First-principles data

Task: estimate the PET-OMAD-S (machine-learned potential) result for gamma-CuTi-type TiAg.
Answer: unit cell volume (4 atoms) 66.05 Å³

Q: What does GGA-PBE give for Co1 Cs2 I6 Mn1 [P-3m1, #164]?
A: The volume of the unit cell (Z = 1) is 409.4 Å³ and the volume per atom is 40.94 Å³.

Q: What does MACE-MPA-0 (machine-learned potential) give for CdSe [Fm-3m]?
A: The unit cell volume (8 atoms) is 189.3 Å³.

Q: What does r²SCAN give for cubic SrTiO3 [Pm-3m]?
A: The unit-cell volume (5 atoms) is 59.93 Å³.

Q: What does GGA-PBEsol give for CoSn4 [Ccce]?
A: The cell volume V is 432.6 Å³ and the number of formula units Z is 4.

Q: What does PBE+D3(BJ) give for In6 S1 Se4 Te1 [Cm, #8]?
A: The cell volume V (24 atoms) is 631.0 Å³.

Q: What does r²SCAN give for Zr5O2N [C2/c]?
A: The unit-cell volume is 481.0 Å³ and the number of atoms in the cell is 32.

Task: estimate the r²SCAN result for MnZn [P4/nmm].
Answer: volume of the unit cell (4 atoms) 57.16 Å³

Task: estimate the r²SCAN result for Al2 N4 Si1 Zn1 [P-42m, #111].
Answer: unit cell volume (Z = 1) 82.24 Å³

Task: estimate the r²SCAN result for Au1 Y2 Zn16 [R3m, #160].
Answer: cell volume V (hexagonal axes) 890.9 Å³ and number of formula units Z 3

Q: What does r²SCAN give for Hf1 Mo1 N6 Nb3 Zr1 [Amm2, #38]?
A: The conventional cell volume is 261.8 Å³ and the number of formula units Z is 2.

Q: What does r²SCAN give for Ca1 Ni3 Sn2 [P-62m, #189]?
A: The cell volume V is 316.4 Å³ and the number of formula units Z is 3.